* orthorhombic Be(NH$_3$)$_4$Cl$_2$ (Pna2$_1$): HSE06 calculated lowest direct bandgap 6.32 eV, calculated E$_g$^SOC 6.29 eV